crystal & symmetry & theory & remark & result \\
\hline
WPt$_{10}$Au$_4$ & C2/m, #12 & r2SCAN & - & conventional cell volume 475.2 Å³; number of atoms in the cell 30 \\
CrTi$_2$O$_6$ & I4$_1$md, #109 & r2SCAN+U & - & conventional cell volume 732.2 Å³; number of atoms in the cell 72 \\
BaSrHfZrO$_6$ & Pmmm, #47 & r2SCAN+D3(BJ)-ATM & - & conventional cell volume 143.4 Å³; number of formula units Z 1 \\
BaSbAs & P2$_1$/m, #11 & SevenNet-0 (machine-learned potential) & - & conventional cell volume 200.0 Å³; number of formula units Z 2 \\
HfSiO$_4$ & F$\bar{4}$3m, #216 & PET-MAD-S 1.6 (machine-learned potential) & - & conventional cell volume 549.5 Å³; number of formula units Z 4 \\
ZrTeHI & R3m, #160 & rev-vdW-DF2 & - & conventional cell volume (hexagonal axes) 281.5 Å³; number of atoms in the cell 12 \\
Na$_4$CaCd$_3$Zr$_2$O$_{10}$ & C2/m, #12 & HSE06 & - & conventional cell volume (40 atoms) 510.0 Å³; volume per atom 12.75 Å³ \\
Tl2BiPuSe4 & P2/m & r2SCAN+rVV10 & - & conventional cell volume (Z = 1) 237.8 Å³; volume per atom 29.73 Å³ \\
MoPtNi2 & I4/mmm & PET-OMat-S (machine-learned potential) & - & conventional cell volume (Z = 2) 105.1 Å³; volume per atom 13.14 Å³ \\
Sc$_4$Al$_2$O & I4/mmm, #139 & MACE-MPA-0 (machine-learned potential) & - & conventional cell volume (Z = 2) 268.9 Å³ \\
HgCl$_2$ & Pnma, #62 & PBE0 & it relaxed far from the starting structure & conventional cell volume 390.1 Å³; number of atoms in the cell 12 \\
MnIn$_{15}$Te$_7$Se$_{16}$I & Cm, #8 & r2SCAN+rVV10 & - & conventional cell volume 2711 Å³; number of atoms in the cell 80; volume per atom 33.89 Å³ \\
NbP & I41md & r2SCAN & - & conventional cell volume 127.5 Å³; number of atoms in the cell 8 \\
HfAuAgZn & Imm2, #44 & optPBE-vdW & - & conventional cell volume 143.2 Å³; number of atoms in the cell 8 \\
LaY$_2$Ga$_3$N$_6$ & C2, #5 & r2SCAN & - & conventional cell volume (Z = 2) 342.1 Å³; volume per atom 14.26 Å³ \\
wurtzite ZnTe & P63mc & LDA & - & conventional cell volume 106.7 Å³; number of formula units Z 2 \\